Simulation summary

| formula | space group | functional | result |
|---|---|---|---|
| InGa5Al2As8 | C2 | r2SCAN meta-GGA | cell volume V 750.3 Å³; number of atoms in the cell 32 |
| Al5 As6 In2 Sb1 | No. 160 | DFT (PBEsol) | cell volume V (hexagonal axes, Z = 3) 1056 Å³ |